First-principles data

According to PET-OMat-S (machine-learned potential), rhombohedral Hg7S4Se3 (R3m, no. 160) has a cell volume (hexagonal axes, 42 atoms) of 1202 Å³.